Computed values

At the PET-MAD-S 1.6+D3(BJ) (machine-learned potential) level, Sn3SiSe8 (space group P-3m1) shows a unit cell volume of 297.8 Å³ and a number of atoms in the cell of 12.

At the DFT (LDA) level, trigonal Ti₃S₂Se₃Te (space group P3m1) shows a unit cell volume of 182.3 Å³, a number of formula units Z of 1 and a volume per atom of 20.25 Å³.

At the PET-OMat-S+D3(BJ) (machine-learned potential) level, monoclinic ZrO₂ (zirconium oxide) (space group C2/m) shows a unit cell volume (24 atoms) of 357.7 Å³.

At the DFT (PBEsol) level, trigonal BeCdMgS₃ (space group P3m1) shows a unit cell volume of 121.9 Å³ and a number of formula units Z of 1.